Task: estimate the r2SCAN result for CoCsF6K (space group F-43m).
Answer: unit cell volume 633.6 Å³ and number of formula units Z 4

Task: estimate the LAK result for GaIrSc (space group P-6m2).
Answer: unit cell volume 51.85 Å³ and number of atoms in the cell 3

Q: What does MACE-MPA-0 (machine-learned potential) give for Mn3Cu2O5 (space group R-3m)?
A: The unit cell volume (hexagonal axes) is 319.6 Å³ and the number of atoms in the cell is 30.

Task: estimate the PET-MAD-S 1.6+D3(BJ) (machine-learned potential) result for Hf2Se6Zr (space group P-31m).
Answer: unit cell volume (Z = 1) 226.8 Å³ and volume per atom 25.20 Å³

Task: estimate the SCAN result for cesium lithium yttrium bromide (Cs2LiYBr6) (space group Fm-3m).
Answer: unit cell volume 1345 Å³, number of atoms in the cell 40 and volume per atom 33.62 Å³

Q: What does r2SCAN+U give for BaDy2NiO5 (space group Immm)?
A: The unit cell volume (Z = 2) is 245.5 Å³ and the volume per atom is 13.64 Å³.

Q: What does PET-OMat-S (machine-learned potential) give for As2In5P3 (space group C2)?
A: The unit cell volume (20 atoms) is 553.5 Å³ and the volume per atom is 27.68 Å³.

Q: What does r2SCAN+D3(BJ)-ATM give for Al3GaIn2P6 (space group P31m)?
A: The unit cell volume (Z = 1) is 262.5 Å³ and the volume per atom is 21.87 Å³.

Q: What does r2SCAN+rVV10 give for Ge2Se5Tl2 (space group C2/c)?
A: The unit cell volume is 2079 Å³ and the number of formula units Z is 8.

Task: estimate the LDA result for Ga2O4Pb (space group Ama2).
Answer: unit cell volume (Z = 4) 406.6 Å³

Task: estimate the LDA result for cubic perovskite O3SrTa (space group Pm-3m).
Answer: unit cell volume 63.06 Å³ and number of formula units Z 1

Q: What does PBEsol give for Cd5Mg2STe6 (space group Cm)?
A: The unit cell volume is 899.2 Å³ and the number of atoms in the cell is 28.

Task: estimate the PET-OMat-S (machine-learned potential) result for B2C2Lu (space group P4/mbm).
Answer: unit cell volume 97.31 Å³, number of formula units Z 2 and volume per atom 9.731 Å³

Task: estimate the r2SCAN result for C5Ni2Os4Ta9 (space group I4/mmm).
Answer: unit cell volume (40 atoms) 520.0 Å³ and volume per atom 13.00 Å³

Task: estimate the r2SCAN result for Ge2Si2TaTi (space group F222).
Answer: unit cell volume 360.6 Å³ and number of formula units Z 4

Task: estimate the rVV10 result for Pt2SSe4TaTe (space group Cm).
Answer: unit cell volume 416.5 Å³ and number of formula units Z 2

Task: estimate the r2SCAN result for Fe7Ni5 (space group P4/mmm).
Answer: unit cell volume (Z = 1) 135.6 Å³ and volume per atom 11.30 Å³

Q: What does vdW-DF3-opt2 give for ZrPdSn (space group F-43m)?
A: The unit cell volume is 255.1 Å³ and the number of atoms in the cell is 12.

Q: What does HSE06 give for Mg5S4Se (space group I4/mmm)?
A: The unit cell volume (20 atoms) is 362.2 Å³ and the volume per atom is 18.11 Å³.

Task: estimate the LDA result for cubic aluminium phosphide.
Answer: unit cell volume (8 atoms) 160.0 Å³

Q: What does PET-OMAD-S (machine-learned potential) give for Be4HgS2Te3 (space group R3m)?
A: The unit cell volume (hexagonal axes, Z = 3) is 619.2 Å³.

Task: estimate the r2SCAN result for calcium tin oxide (CaSnO3) (space group R-3).
Answer: unit cell volume (hexagonal axes, 30 atoms) 401.1 Å³

Q: What does MS1 give for VCr2AlB4 (space group Pmmm)?
A: The unit cell volume is 69.93 Å³ and the number of formula units Z is 1.

Task: estimate the rigid-ion Morse (force field) result for MgO2Zn (space group I41/amd).
Answer: unit cell volume (16 atoms) 148.6 Å³

Q: What does r2SCAN give for IrPt2Se5Te (space group Pnma)?
A: The unit cell volume is 1699 Å³, the number of atoms in the cell is 72 and the volume per atom is 23.60 Å³.

Q: What does PBEsol give for Pd2SnTh2 (space group Cmmm)?
A: The unit cell volume (Z = 2) is 233.3 Å³.

Task: estimate the r2SCAN+U result for CuCoMnF6 (space group P21).
Answer: unit cell volume (Z = 2) 211.7 Å³

Task: estimate the MACE-MPA-0 (machine-learned potential) result for CsFe2As2 (space group I4/mmm).
Answer: unit cell volume 220.7 Å³, number of formula units Z 2 and volume per atom 22.07 Å³

Q: What does PBEsol give for NiSi2Ti (space group P4/mmm)?
A: The unit cell volume (4 atoms) is 49.72 Å³.

Task: estimate the HSEsol result for AlIn2Mg3Y6 (space group Immm).
Answer: unit cell volume (24 atoms) 605.5 Å³ and volume per atom 25.23 Å³

Q: What does PBEsol give for AgCuAl2 (space group I-4m2)?
A: The unit cell volume is 117.8 Å³, the number of atoms in the cell is 8 and the volume per atom is 14.72 Å³.

Q: What does r2SCAN give for CsK2Bi (space group Fm-3m)?
A: The unit cell volume is 678.7 Å³ and the number of formula units Z is 4.